Simulation summary

r²SCAN+rVV10 run on F2O2Rb2Sn (space group I4/mmm, #139) finished: total magnetic moment per formula unit = 0.00 μ_B